Simulation summary

Q: What does Boltzmann equation in PET-OMat, on a structure that the potential relaxed and DFT didn't, with Ti's mass set to 12 give for TiV2O4 in C2/m (temperature: 300, mass of: Ti, mass: 12.0)?
A: The mean relative phonon linewidth at 300 K (BTE, machine-learning potential, one element's mass changed) is 2.92 %, the relative coherence contribution to the lattice thermal conductivity at 300 K (BTE, machine-learned potential, mass of one element modified) is 3.34 %, the Γ_4ph/Γ_total of heat-carrying modes (300 K, MLIP-based BTE, modified mass for one element) is 5.2 % and the phonon mean free path at 50% cumulative lattice thermal conductivity at 300 K (BTE, machine-learning potential, one element's mass changed) is 26.4 nm.